Calculated properties

At the r²SCAN+U+rVV10 level, MnB2O4 [I4122] shows a density of 4.11 g/cm^3 and a decomposition energy (negative if stable) of 202 meV per atom.
According to r²SCAN+rVV10, PaTe₄Tl₃ [I4̄3m] has a density of 7.94 g/cm^3, a decomposition energy (negative if stable) of 204 meV per atom and a cohesive energy of the solid of 3.41 eV atom⁻¹.